Simulation summary

HSE06 predicts that Sb incorporated on the Zr sublattice (SbZr) in ordered Hf0.5Zr0.5O2 (P2_1, #4) has a (+1/-1) level relative to the valence band maximum of 3.21 eV and a (+1/-1) level's depth below the conduction band minimum of 2.52 eV. r2SCAN+rVV10 with HSE06 band edges predicts that β-Ta2N (10-10) on cubic bismuth orthosilicate (100) (remark: this method failed a lab check: a barrier's change between two metals on one substrate) has a Schottky barrier height for holes of 2.76 eV.